Calculated properties

With r²SCAN+U, we obtain for CaCo3Si4O12 (P1, #1) an E_hull of 14 meV atom⁻¹ and a density of 3.94 g cm⁻³.
Calculations on BeZnSi2As4 (I-4, #82) with r²SCAN yield a mean Bader basin volume V_Bader of Be of 2.7 Å3, a mean Bader basin volume V_Bader of Zn of 15.2 Å3, a mean Bader basin volume V_Bader of Si of 13.4 Å3 and a mean Bader basin volume V_Bader of As of 29.1 Å3.
With r²SCAN+rVV10, we obtain for C4H18Cl4CoN8O4 (P21/c, #14) a shortest O–H distance of 0.98 angstrom, a shortest N–H distance of 1.01 angstrom, a shortest C–O distance of 1.24 angstrom, a shortest C–N distance of 1.32 angstrom, a shortest Co–O distance of 2.07 angstrom and a shortest H–Cl distance of 2.16 angstrom.
Calculations on CaYSb (I4/mmm, #139) with r²SCAN+rVV10 yield an average QTAIM charge of Ca of 1.14 e, an average QTAIM charge of Y of 1.31 e and an average QTAIM charge of Sb of -2.24 e.
Calculations on C18H10Cl4N2 (P-1, #2) with r²SCAN+rVV10 yield an effective mass of holes at an angle of 6° to [11−1] of 8.4 m₀ and a hole effective mass at 11 degrees from the direction perpendicular to the bc plane of 9.3 m₀.
With r²SCAN with HSE06 band edges, we obtain for Cu_V in ilmenite-type CuVO3 (R-3, #148) (at the chemical potential limit most favorable to the defect) (remark: further charges may be stable) a formation energy E_f of the defect with charge -1 for a Fermi level at the top of the valence band of 3.00 eV, a formation energy E_f of the defect with charge -2 for a Fermi level at the top of the valence band of 3.14 eV, a formation energy E_f of the defect with charge -3 for a Fermi level at the top of the valence band of 4.13 eV and a formation energy E_f of the defect with charge -4 for a Fermi level at the top of the valence band of 5.38 eV.
Calculations on Ti4Ni3Zn2 (C2/m, #12) with r²SCAN yield a plasma energy of 2.79 eV, a vF,rms of 2.25 ×10⁵ m/s, a ρ0λ product of 15.7 ×10⁻¹⁶ Ω m², a minimum unscreened plasma frequency of 2.42 eV, a largest principal value of ωp of 3.20 eV and an electrical resistivity times electron mean free path (ρ·λ) for transport along the best axis of 12.7 ×10⁻¹⁶ Ω m².
With r²SCAN, we obtain for Zr2IrPt (Amm2, #38) a V/N of 18.8 Å³ per atom.
With r²SCAN, we obtain for ZrMn2GeC (Cmcm, #63) a Vzz at the Zr nucleus of 9.28 ×10²¹ V/m², a Zr-site field-gradient asymmetry parameter of 0.15, a Zr quadrupolar coupling constant CQ (absolute value) of 39.5 MHz, a Zr NQR frequency ν_NQR (highest line) of 11.8 MHz, a Vzz at the Mn nucleus of -5.53 ×10²¹ V/m² and a Mn-site field-gradient asymmetry parameter of 0.77.
With r²SCAN, we obtain for NiAu4Zn3 (P4/mmm) a V/N of 15.2 Å³ per atom.
With r²SCAN+U+rVV10 shifted to the HSE06 gap, we obtain for K2MnGeCl6 (P-1) an energy at which direct absorption first reaches 1 per micrometre of 3.96 eV, a calculated E_onset − Eg of 0.21 eV, an energy at which direct absorption first reaches 10 per micrometre of 4.29 eV, an α at 589 nm (direct transitions only) of 0.00 per μm and a photovoltaic efficiency limit of a 0.5 μm film from direct optical transitions of 0.1 %.
Calculations on Rb3TlCr2O8 (P-3m1, #164) with r²SCAN yield an E_hull of 26 meV atom⁻¹, an atomization energy per atom of 4.40 eV per atom, a density of 4.33 g cm⁻³ and a heat of formation with spin-orbit effects included of -1.959 eV per atom.
Calculations on electrons in the conduction band of Ag2Al2Te3Se (C2, #5) with HSE06 + SOC yield a peak τ-scaled power factor σS²/τ at 600 K under the constraint abs(S) ≥ 100 μV K⁻¹ of 4.2 ×10¹⁰ W/(m K² s) and a peak τ-scaled power factor σS²/τ at 900 K under the constraint abs(S) ≥ 100 μV K⁻¹ of 8.7 ×10¹⁰ W/(m K² s).
Calculations on Sr2Al3 (Fdd2) with r²SCAN yield a real permittivity ε′ at 633 nm of -7.6 and an imaginary part of the dielectric constant at a wavelength of 633 nm of 19.
With r²SCAN + SOC, we obtain for Cs2SiAs2 (Ibam, #72) an intrinsic a-axis thermopower at 900 K of -331 uV/K, a b-axis Seebeck coefficient αb (undoped, T = 900 K) of -40 uV/K and an undoped thermopower at 900 K with ∇T along c of -56 uV/K.
With r²SCAN+rVV10, we obtain for melt-quenched amorphous Hf–Y–Al–O (16.2 at.% Hf, 11.4 at.% Y, 9.2 at.% Al and 63.2 at.% O) (remark: a learned potential made the glass; this method failed its lab check; its conductivities tend to be low) a harmonic (Allen-Feldman) thermal conductivity at 100 K of 0.403 W/(m K), a harmonic (Allen-Feldman) thermal conductivity at 150 K of 0.566 W/(m K), a harmonic (Allen-Feldman) thermal conductivity at 200 K of 0.689 W/(m K), a harmonic (Allen-Feldman) thermal conductivity at 250 K of 0.778 W/(m K), a harmonic (Allen-Feldman) thermal conductivity at 400 K of 0.922 W/(m K) and a harmonic (Allen-Feldman) thermal conductivity at 500 K of 0.967 W/(m K).
Calculations on Cu3VO6 (Cmc21, #36) (evaluated at temperature T = 300 K) with r²SCAN yield a median speed of heat-carrying phonons along the highest-κ direction of 2.0 km/s.
With r²SCAN+rVV10, we obtain for the (102) surface of CuHg2GaSe4 (I-4) (ending in Se over CuHg2GaSe2) a mean surface energy γ of 0.44 J/m^2 and an azimuthally averaged mean surface stress (tensile > 0) of 0.3 N/m.
With r²SCAN, we obtain for the Ge_Ga–S_O center in monoclinic Ga2O3 a metastable trap level Et − Ev (+4/+3) of -0.73 eV, a metastable trap level Et − Ev (+3/+2) of 0.55 eV and a metastable trap level Et − Ev (+2/+1) of -0.10 eV.
With r²SCAN, we obtain for SrBiO2Cl (Cmcm, #63) (evaluated at temperature T = 600 K) a phonon frequency below which 50% of the heat is carried of 58 cm^-1 and a phonon frequency below which 90% of the heat is carried of 401 cm^-1.
Calculations on Au3F8 (P21/c) with HSE06 yield a calculated smallest valence-to-conduction band separation at the same k-point of 2.99 eV and a calculated band-gap energy (incl. SOC) of 2.60 eV.
Calculations on Rb2CeBr2Cl4 (I4/mmm, #139) with r²SCAN+rVV10 yield a hole eff. mass (ab plane) of 2.7 m₀ and a hole eff. mass (c direction) of 1.1 m₀.
Calculations on TiFeB3 (Cmcm, #63) with r²SCAN yield a Vzz at the Ti nucleus of -1.59 ×10²¹ V/m², a Ti-site field-gradient asymmetry parameter of 0.63, a Ti quadrupolar coupling constant CQ (absolute value) of 9.47 MHz, a Ti NQR frequency ν_NQR (highest line) of 1.94 MHz, a Vzz at the Fe nucleus of -5.35 ×10²¹ V/m² and a Fe-site field-gradient asymmetry parameter of 0.27.
With r²SCAN+D3(BJ), we obtain for SnPtS2Te2 (P2/m, #10) an average Sn-site bond length (4 nearest neighbors) of 2.630 angstrom.